Simulation summary

According to r2SCAN+rVV10, ZrSeS in P-31m has a total spin moment of 0.00 μB/formula unit.
At the DFT-r2SCAN level, Rh6FeMo3 in P2_1/m, No. 11 shows a total spin moment of 0.00 μB/formula unit.
According to DFT-r2SCAN, Zr3HfC2 in Cmmm, No. 65 has a total spin moment of 0.00 μB/formula unit.
According to DFT-r2SCAN, Pd9VSc2 in P4/mmm, No. 123 has a total spin moment of 0.00 μB/formula unit.
According to r2SCAN0, BeH2B2O5 in P1, No. 1 has a total spin moment of 0.00 μB/formula unit.
At the v2-sregTM level, Fe9ScY2 in R-3m, No. 166 shows a total spin moment of 18.61 μB/formula unit.
At the DFT-r2SCAN level, Rh5FeSc2B2 in P4/mbm, No. 127 shows a total spin moment of 4.75 μB/formula unit.
At the DFT-r2SCAN level, Mg2NCl in P63/mmc shows a total spin moment of 0.00 μB/formula unit.
At the DFT-PBE level, Ba3MgNb2O9 (barium magnesium niobium oxide) in P-3m1, No. 164 shows a total spin moment of 0.00 μB/formula unit.
At the r2SCAN+D4 level, Li2Se2 in P63/mmc shows a total spin moment of 0.00 μB/formula unit.
At the DFT-r2SCAN level, FeZn3Si2O8 in P21/c (remark: another spin order may be lower) shows a total spin moment of 4.00 μB/formula unit.
According to PBEsol+U, Sn2Mn2Sm in I4/mmm, No. 139 (remark: another spin order may be lower) has a total spin moment of 5.50 μB/formula unit.
At the DFT-r2SCAN level, TiNi6In in P-6m2 shows a total spin moment of 0.00 μB/formula unit.
At the DFT-r2SCAN level, La2Co3 in Cmce shows a total spin moment of 0.00 μB/formula unit.
According to HSEsol, Ca2Ti3O8 in C2/m has a total spin moment of 0.00 μB/formula unit.
According to r2SCAN+U, RhNiCaO4 in C2/c, No. 15 has a total spin moment of 1.00 μB/formula unit.